Computed values

1. LaCO (space group C2/m, no. 12): a learned potential, harmonic, on a structure that the potential relaxed and DFT didn't ratio of the lowest phonon gap's upper edge to its lower (1 if there is no gap) by a learned potential 3.55, zero-point energy by a learned potential 64.8 meV per atom, vibrational entropy at 298 K by a learned potential 69.9 J/(mol K)